Calculations on amorphous Sb25Se75 with r2SCAN+rVV10 (remark: a learned potential made the glass) yield a mean coordination of 2.39 and a formation energy of -0.0689 eV/atom.